We ran DFT (PBE) on Cd<sub>5</sub>HgTe<sub>6</sub> in P3m1, trigonal and found that its unit cell volume (12 atoms) is 443.2 Å³ and its volume per atom is 36.94 Å³.
We ran rev-vdW-DF2 on h-boron nitride in P6<sub>3</sub>/mmc, hexagonal and found that its cell volume V is 35.77 Å³ and its number of formula units Z is 2.